DFT results

rutile IrO<sub>2</sub> (100) deposited on tetragonal Si<sub>3</sub>Ge (112) [diamond structure (110)] by r2SCAN+rVV10 with HSE06 band edges (remark: this method failed a lab check: a barrier's change between two metals on one substrate) -> φ<sub>Bn</sub> 0.67 eV, φ<sub>Bp</sub> 0.15 eV
tetragonal lanthanum indium silicide La<sub>2</sub>InSi<sub>2</sub> [P4/mbm] by r2SCAN+rVV10 -> volume per atom 25.2 A^3/atom
triclinic trinickel phosphide [P1], S dopant on a P site, 1 out of 8 by r²SCAN (remark: doubtful: the average over energy may be far from the value at the Fermi level itself, and can even change the other way) -> density of states N(E) averaged over approximately E<sub>F</sub> ± 0.4 eV 0.620 states/eV per atom
NiSi<sub>2</sub>/Si (100) contact, with interfacial Ir by r²SCAN -> interfacial energy 0.01 J/m^2
RuPt [R-3m] by r²SCAN -> volume per atom 14.4 A^3/atom
rhombohedral Ba<sub>9</sub>O<sub>24</sub>Sc<sub>2</sub>Si<sub>6</sub> [R-3] by r2SCAN shifted to the HSE06 gap -> refractive index perpendicular to the c axis at 589 nm 1.79, c-axis refractive index at 589 nm 1.81
cubic intermetallic NiGa<sub>4</sub> [Im-3m] by r²SCAN -> imaginary part of the dielectric constant due to interband transitions at 3 eV 13, imaginary part of the dielectric constant due to interband transitions at 5 eV 5.8
rhombohedral calcium fluorotitanate [R-3] by r²SCAN -> VB1–VB2 splitting 0.00 eV
tetragonal intermetallic CaSc<sub>3</sub>Pt<sub>4</sub> [P4/mmm] by r²SCAN -> absorption cross section per particle volume (C<sub>abs</sub>/V) for a small sphere immersed in water, 400 to 700 nm 35 μm²/μm³, absorption cross section per particle volume (C<sub>abs</sub>/V) for a small sphere immersed in water, 700 to 1350 nm 4.5 μm²/μm³
tetragonal intermetallic Sc<sub>2</sub>CrNi<sub>9</sub> [P4/mmm], under uniaxial strain of +0.5% in the [001] direction by PBEsol+SOC -> net spin moment 0.07 μ_B/atom
Pm-3m ZrRu(100) on I-42m Zr3GeO8(001) by r2SCAN+rVV10 with HSE06 band edges (remark: this method failed a lab check: a barrier's change between two metals on one substrate) -> φ<sub>Bn</sub> 0.940 eV, φ<sub>Bp</sub> 4.78 eV
tetragonal calcium protactinium niobium oxide CaPaNb<sub>2</sub>O<sub>8</sub> [I-4] by r2SCAN shifted to the HSE06 gap -> computed onset energy in excess of the band gap E<sub>g</sub> 0.06 eV, direct absorption onset at α = 10 μm⁻¹ 2.77 eV, optical absorption coefficient for vertical transitions at a wavelength of 589 nm 6.5 per μm, ideal solar cell efficiency η (thickness L = 0.5 μm, direct absorption) 19.7 %
orthorhombic Al<sub>2</sub>N<sub>2</sub>O<sub>3</sub>SiSr [P2<sub>1</sub>2<sub>1</sub>2<sub>1</sub>] by r²SCAN -> E<sub>hull</sub> 3 meV/atom, crystal binding energy relative to isolated atoms 6.08 eV/atom, mass density 3.63 g/cm3 [measured: density = 3.701 g/cm³ (orthorhombic, calculated from lattice parameters)]
rhombohedral calcium titanium nitride CaTi<sub>3</sub>N<sub>4</sub> [R-3m] by r²SCAN -> shear modulus μ 172 GPa, Young's modulus E 416 GPa
Y2Ni4ZnGa3 [P-4m2] by r²SCAN -> average Bader volume per Y atom 15.2 Å^3, average Bader volume per Ni atom 16.1 Å^3, average Bader volume per Zn atom 14.9 Å^3, average Bader volume per Ga atom 16.5 Å^3
monoclinic intermetallic Zn<sub>3</sub>Al<sub>7</sub> [C2/m] by r²SCAN -> imaginary part of the dielectric constant due to interband transitions at 3 eV 8.6, imaginary part of the dielectric constant due to interband transitions at 5 eV 1.4